DFT results

r2SCAN+rVV10 with HSE06 band edges run on rhombohedral AgScO2 (01-12)/cubic CdTe (100) interface finished: valence offset (film less substrate) = -1.29 eV, conduction offset (film less substrate) = 0.943 eV
r2SCAN run on NaGaCr2O8 (C2/m) finished: bulk modulus = 45 GPa
r2SCAN run on CaNb2O6 (calcium metaniobate) (C2/m, No. 12), (0 0 1) surface, O termination above Nb, O and O finished: filled surface states above valence top = 0.12 eV, tensile surface stress averaged over directions = 3.3 N/m
r2SCAN run on Ni2AgSi4 (R-3m, No. 166) finished: resistivity times mean free path along worst axis = 37.4 ×10⁻¹⁶ Ω m²